Computed values

1. Cd$_3$Sc$_3$As$_3$SeS$_2$ [Cm]: r²SCAN+D3(BJ) (remark: doubtful: it includes the strain energy of another functional's geometry) energy of mixing from CdScAsS and CdScAsSe in the R3m structure -0.161 meV/atom